- triclinic FeVP2O8 (space group No. 1): r²SCAN+U nearest-neighbour P–O distance 1.50 Å, nearest-neighbour Fe–O distance 1.90 Å, nearest-neighbour V–O distance 1.92 Å
- tetragonal NbHfSi (space group No. 129): r2SCAN shear elastic modulus 52.1 GPa, Young's modulus (Y) 141 GPa, Poisson coefficient 0.36, crystallographic density Dx 9.35 g/cm3, hydrostatic bulk modulus 166 GPa, AU 62
- Nd3Co4Sn13 (space group Pm-3n): r2SCAN shear elastic modulus 48.3 GPa, Young's modulus (Y) 123 GPa, Poisson coefficient 0.27, crystallographic density Dx 8.36 g/cm3, hydrostatic bulk modulus 87.9 GPa, AU 0.02
- trigonal IrRuSrO6 (space group No. 149): r2SCAN nearest-neighbour Ru–O distance 1.94 Å, nearest-neighbour Ir–O distance 1.95 Å, nearest-neighbour Sr–O distance 2.54 Å